compound	space group	theory	Re εr at 633 nm wavelength	imaginary part of the relative permittivity at 633 nm
BaPd2P2	P4/mmm	r²SCAN	1.6	6.3
Ga2Sn2Y	Cmcm, no. 63	r²SCAN	-19	30
Ba2NiPd3Sb4	P-4m2	r²SCAN	-3.0	8.1
Ir5Ni	Cmmm, no. 65	r²SCAN	-26	39
Al13Pd2	P-1, no. 2	r²SCAN	-29	29
CSnTiV	P-3m1, no. 164	r²SCAN	2.3	15
Zr2NiP2	P63/mmc	r²SCAN	6.8	22
Ga2In6Sr	P4/mmm, no. 123	r²SCAN	-29	26
Au2SrZn	Pnma, no. 62	r²SCAN	-4.3	14
Ga5InMg4	P4/mmm, no. 123	r²SCAN	-33	22
Ag4In	Fdd2, no. 43	r²SCAN	-18	19
Ir4Sn6Y	I-42m, no. 121	r²SCAN	14	12
CoGeMgRu	F-43m, no. 216	r²SCAN	-3.0	19
P4Sc2TiZr	P2/m, no. 10	r²SCAN	5.4	11
NbMnCo2	Fm-3m	r²SCAN	19	21
CrGeIrMn	F-43m, no. 216	r²SCAN	12	19
B2InRh5Sr2	P4/mbm, no. 127	r²SCAN	0.59	15
BiMgPd2	Fm-3m, no. 225	r²SCAN	0.98	22
Ba2PdZn4Si3	P-4m2	r²SCAN	9.8	21
Ce2N6NbW	P21/c, no. 14	r²SCAN	9.6	16
Ca4PtAu3	Pmm2	r²SCAN	0.56	10
Mg2Rh2Ga3	C2/m	r²SCAN	-0.37	13
SrAuAl	P4/nmm	r²SCAN	2.1	16
Ag4Ga3In	Imm2, no. 44	r²SCAN	-23	22
Y8C3O	R-3m	r2SCAN+rVV10	0.78	8.2
Ag2AuSc	I-4m2, no. 119	r²SCAN	-2.6	11
AlNi6Zn	P-6m2, no. 187	r²SCAN	-13	22
Se4TaTi	P2/m, no. 10	r2SCAN+rVV10	0.26	7.3
Mg2PtZn	Cmcm, no. 63	r²SCAN	-12	21
Ge2MgRh	Cmcm, no. 63	r²SCAN	2.2	22
As2Ti3Zr	I4mm, no. 107	r²SCAN	-2.0	19
Ge3Ni12W	P4/mmm, no. 123	r²SCAN	-11	30